Computed values

Crystal; Space group; Method; Valley splitting Δv of the valence band edge at the r²SCAN level [meV]
orthorhombic Ba2SbTe2F3; Aem2; r2SCAN with spin-orbit coupling; 0.000